crystal, space group, case, functional, remark, result
Sn5Y3, #43, -, r²SCAN, -, elongation of the equilibrium shape 1.01; flatness of the equilibrium shape 1.104; share of the equilibrium shape on its main form of face 31 %; mean surface energy of the equilibrium shape 0.71 J/m²; formation energy of a 5 nm particle -0.474 eV per atom; sphericity of the equilibrium shape 0.95
C15 Pt2Tm, -, -, r²SCAN, -, formation energy -1.20 eV/atom
CrV7, #139, "+3% equibiaxial strain in (001), other strain components zero", r²SCAN, -, lowest optical phonon at the zone centre (negative if imaginary) 134.2 cm⁻¹
Zn2MgTe3, #9, -, r²SCAN, -, bulk modulus 45 GPa
Ti4PdTe8, #12, -, r²SCAN, -, magnetic moment 0.00 μB/atom
CaC2(1-21) slab, #2, -, r²SCAN, -, surface energy 0.74 J/m2
Sr3BiRhO6, R-3c, -, r2SCAN shifted to the HSE06 gap, -, refractive index at long wavelengths 2.26; electronic permittivity 5.13; refractive index at 589 nm 2.38; birefringence at long wavelengths 0.220; birefringence at 589 nm 0.263; Abbe number 13
VHf2Sr3O9, #12, -, r2SCAN+U, has imaginary modes, most imaginary phonon frequency -128 cm-1; highest phonon frequency 867 cm-1; highest longitudinal phonon frequency at gamma 862 cm-1
AlGa2Sr6, #71, -, r²SCAN, -, volume 38.2 Å³/atom
MgVSn4, I4/mcm, -, r²SCAN, -, states at the Fermi level 0.39 per eV per atom
Li2Si3O7, #57, -, r²SCAN, -, electron density of states mass 0.55 m_e; effective density of conduction states at 300 K 1e+19 per cm³; distance to the next conduction band 0.16 eV; hole mass 6.6 m_e; hole density of states mass 15 m_e; effective density of valence states at 300 K 1.4e+21 per cm³
MoTa4, #87, -, r²SCAN, -, magnetic moment 0.00 μB/atom
PuBa2S6, #137, -, r2SCAN+rVV10, -, mean Bader charge (Ba) 1.50 e; mean Bader charge (Pu) 1.94 e; mean Bader charge (S) -0.82 e
Ni2YCaAs2, #164, -, r²SCAN, -, plasma frequency 3.52 eV; rms Fermi velocity 5.82 ×10⁵ m/s; resistivity times mean free path 23.7 ×10⁻¹⁶ Ω m²; lowest plasma frequency 0.53 eV; highest plasma frequency 4.30 eV; resistivity times mean free path along best axis 16.0 ×10⁻¹⁶ Ω m²
CoIrTa4, #124, "point defect V_{Ta}⁰, 24 atoms per supercell, pure elements as reference", r²SCAN, -, formation energy 3.62 eV
Cd2HgSe2S, #36, -, r2SCAN+rVV10, -, shear modulus 14 GPa; Young's modulus 38 GPa
PtMgSr, #129, -, r²SCAN, -, width of hyperbolic range 0.00 eV; mean interband ε2 from 800 to 2500 nm 30
TbO2H2Cl, #11, -, r²SCAN, -, shear modulus 26.3 GPa; Young's modulus 67.4 GPa; Poisson ratio 0.28; density 5.30 g/cm³; hydrostatic bulk modulus 39.8 GPa; universal anisotropy index 6.5
InCu4B6Se6, #148, -, r2SCANh, -, calculated band gap 0.98 eV
ScMg4Sr, #216, uniaxial strain ∥ [110]: +0.8%, r²SCAN, -, lowest optical phonon at the zone centre (negative if imaginary) 116.7 cm⁻¹
ScSbS3, #11, -, "HSE06, on the structure from r2SCAN+rVV10, of the electrons alone, at long wavelengths", -, birefringence in HSE06 0.654; refractive index in HSE06 2.750
BaCa3Se4, P4/mmm, -, r2SCAN+rVV10, without LO-TO splitting, highest zone-center phonon 233 cm-1
Cu2NdSr2TlO7, #25, -, r²SCAN, -, electron mass (along a) 0.68 m_e; electron mass (along c) 0.72 m_e
Au4AgGe, #38, -, r²SCAN, -, permittivity at 633 nm (ε1) -18; permittivity at 633 nm (ε2) 16